cubic perovskite potassium trifluoromanganate in Pm-3m, No. 221
functional: rVV10
elastic modulus C33: 120 GPa
elastic modulus C44: 22.9 GPa
elastic modulus C66: 22.9 GPa
experiment: C44 = 25.6 GPa (perovskite, single crystal, 298 K, Brillouin light scattering)